Computed values

According to r2SCAN meta-GGA, CaLa4Co2 (P-1) has a site-averaged Co spin moment m_s in atom-centred spheres of 0.51 Bohr magnetons.